{"formula": "KPtPS4", "sg": "I4/mcm, no. 140", "xc": "r2SCAN+rVV10", "energy above hull [meV/atom]": 29, "cohesive energy [eV/atom]": 3.98, "density [g/cm³]": 3.53, "formation energy with spin-orbit coupling [eV/atom]": -0.695}
{"formula": "MgHfF6", "sg": "R-3, no. 148", "xc": "DFT-PBEsol", "electron effective mass [electron masses]": 0.61}
{"formula": "KPbB5O9", "sg": "P21/c, no. 14", "xc": "DFT-r2SCAN", "elastic constant (C44) [GPa]": 14.6, "elastic constant (C55) [GPa]": 28.9, "elastic constant (C66) [GPa]": 28.0, "elastic constant (C15) [GPa]": -6.1, "elastic constant (C25) [GPa]": 1.3, "elastic constant (C35) [GPa]": -6.7}
{"formula": "C16H11NO3", "sg": "P-1, no. 2", "xc": "r2SCAN+rVV10 shifted to the HSE06 gap", "theoretical onset above band gap [eV]": 0.04, "onset of direct absorption at 10 per μm [eV]": 1.53, "direct absorption at 589 nm [per μm]": 9.1, "efficiency of an ideal solar cell 0.5 μm thick by direct absorption [%]": 31.5}
{"formula": "KNa2ZnH5", "sg": "Immm, no. 71", "case": "-0.5% (001) biaxial strain", "xc": "DFT-HSE06", "theoretical band gap [eV]": 1.91}
{"formula": "Li3NbO8", "sg": "I-42m, no. 121", "xc": "MACE-MPA-0 (machine-learned potential)", "bulk modulus [GPa]": 58}
{"formula": "As(0001)–1L-GeS interface", "xc": "r2SCAN+rVV10", "unrelaxed work of separation [J/m²]": 0.329, "spacing [Å]": 3.10, "work function of the contact [eV]": 4.43, "change of vacuum level on adding the sheet [eV]": 0.0157}
{"formula": "lithium zinc bromide", "sg": "P-42m, no. 111", "xc": "DFT-r2SCAN", "lowest optical phonon at the zone centre (negative if imaginary) [cm⁻¹]": 60.38, "mean electronic relative permittivity": 2.929, "long-wavelength refractive index (mean over directions)": 1.711, "birefringence (extraordinary less ordinary index)": 0.007}
{"formula": "AgCr2Se4", "sg": "Fd-3m", "xc": "DFT-r2SCAN", "remark": "without LO-TO splitting", "highest zone-center phonon [cm⁻¹]": 263}
{"formula": "Sc2MgNi2", "sg": "Immm, no. 71", "xc": "DFT-r2SCAN", "mean Bader charge (Sc) [e]": 1.42, "mean Bader charge (Mg) [e]": 1.40, "mean Bader charge (Ni) [e]": -2.12}
{"formula": "α-magnesium sulfate", "case": "at p = 7.5 GPa", "expt.": "MgSO4 (orthorhombic, Cmcm) at ambient pressure: refractive index = 1.56 (at 589 nm, single value)", "xc": "HSE06+BSE", "binding energy of the lowest direct exciton [eV]": 1.233, "refractive index at 589 nm with excitons": 1.677}
{"formula": "TaIrS4", "sg": "Pmn21, no. 31", "case": "193Ir Mössbauer spectrum", "xc": "r2SCAN+rVV10", "mean isomer shift against Ir metal [mm/s]": -0.35}
{"formula": "ZnRh2SiS6", "sg": "P41212, no. 92", "xc": "r2SCAN+rVV10", "formation energy [eV per atom]": -0.75}
{"formula": "Ni2AgSn", "sg": "P63/mmc, no. 194", "xc": "PET-OMat-S (machine-learned potential)", "lowest optical phonon at the zone centre (negative if imaginary) [cm⁻¹]": 68.32}
{"formula": "Zn3Si2O7", "sg": "P21, no. 4", "xc": "DFT-r2SCAN", "formation energy [eV per atom]": -2.31}
{"formula": "RbH2PO3Se", "sg": "Cm", "xc": "r2SCAN shifted to the HSE06 gap", "refractive index at long wavelengths": 1.72, "electronic permittivity": 2.95, "refractive index at 589 nm": 1.74, "birefringence at long wavelengths": 0.155, "birefringence at 589 nm": 0.168, "Abbe number": 38}
{"formula": "LaPdF6", "sg": "P-1, no. 2", "xc": "DFT-r2SCAN", "mean Bader charge (La) [e]": 2.43, "mean Bader charge (Pd) [e]": 1.62, "mean Bader charge (F) [e]": -0.68}
{"formula": "La6N5F", "sg": "C2/m, no. 12", "xc": "DFT-r2SCAN", "states at the Fermi level [per eV per atom]": 0.25}
{"formula": "CoHfBr6", "sg": "P-31c, no. 163", "xc": "r2SCAN+U+rVV10", "electron effective mass [electron masses]": 16.00}
{"formula": "Ti4NbW3Cu4", "sg": "Pmm2", "xc": "DFT-HSE06", "remark": "doubtful: it includes the strain energy of another functional's geometry", "energy relative to the I4mm order [meV/atom]": 1.922}
{"formula": "Mg2GaCr3S8", "sg": "R-3m, no. 166", "xc": "DFT-r2SCAN", "Neel temperature [K]": 116, "mean field temperature [K]": 185, "Curie Weiss temperature [K]": 111, "magnon bandwidth [meV]": 51, "fastest magnon speed [km/s]": 5.7, "slowest magnon speed [km/s]": 4.2}
{"formula": "garnet-type Ca3Zn3Te2O12", "case": "Te(Zn) center, optimal growth conditions for forming the defect", "xc": "r2SCAN with HSE06 band edges", "remark": "further charges may be stable", "formation energy with Fermi level in mid gap [eV]": 1.77}
{"formula": "KRb2Nb3O9", "sg": "P3m1, no. 156", "xc": "PET-MAD-S 1.6 (machine-learned potential)", "bulk modulus [GPa]": 95}
{"formula": "La2Rh3GaSi4", "sg": "P-4m2, no. 115", "xc": "DFT-r2SCAN", "states at the Fermi level per eV per atom of its element (La 5d)": 0.66, "states at the Fermi level per eV per atom of its element (La 4f)": 0.085, "states at the Fermi level per eV per atom of its element (Rh 4d)": 0.47, "states at the Fermi level per eV per atom of its element (Ga 4s)": 0.050, "states at the Fermi level per eV per atom of its element (Ga 4p)": 0.20, "states at the Fermi level per eV per atom of its element (Si 3p)": 0.37}
{"formula": "KCdGeBr5", "sg": "C2/c", "xc": "r2SCAN+rVV10", "formation energy [eV per atom]": -1.05}
{"formula": "In2Ga3NAs4", "sg": "R3m", "case": "+3% biaxial strain in the (0001) plane", "xc": "DFT (LDA)", "volume [Å³ per atom]": 22.7}
{"formula": "RaLu2F8", "sg": "C2/m, no. 12", "xc": "DFT-r2SCAN", "electron density of states mass [m_e]": 0.52, "effective density of conduction states at 300 K [per cm³]": 9.5e+18, "distance to the next conduction band [eV]": 0.99, "hole mass [m_e]": 5.6, "hole density of states mass [m_e]": 5.4, "effective density of valence states at 300 K [per cm³]": 3.2e+20}
{"formula": "B1 magnesium selenide", "case": "at p = 6 GPa", "xc": "DFT-r2SCAN", "remark": "without LO-TO splitting", "highest zone-center phonon [cm⁻¹]": 229}
{"formula": "siderite (iron carbonate)", "expt.": "ordered moment = 5 μB (calcite type, for Fe, neutron diffraction)", "xc": "rev-vdW-DF2", "spin moment of Fe [μB]": 3.35}
{"formula": "LiMoO2", "sg": "P-1, no. 2", "xc": "AMSET without the carriers' screening of phonons (r2SCAN's bands fitted to HSE06's, with spin-orbit coupling)", "mobility of electrons at 900 K by AMSET [cm²/(V s)]": 3, "peak power factor with electrons at 900 K by AMSET [μW/(cm K²)]": 13.3, "Seebeck coefficient with 10¹⁹ electrons per cm³ at 900 K by AMSET [μV/K]": -581, "peak figure of merit with electrons at 900 K for an assumed lattice": 0.88, "mobility of electrons at 900 K by AMSET along the second-best axis [cm²/(V s)]": 2, "rate at which polar phonons scatter electrons in the pure crystal at 900 K [per ps]": 396.7}
{"formula": "CoAg3Ti3Al", "sg": "C222", "xc": "MACE-MPA-0 (machine-learned potential)", "remark": "doubtful: it relaxed to a cell whose proportions differ from the given one's by over 8%", "volume [Å³ per atom]": 16.1}
{"formula": "ordered ZnSe0.5Te0.5", "sg": "Cm, no. 8", "xc": "r2SCAN+D4", "hole mass (harmonic mean over directions) [m_e]": 0.254}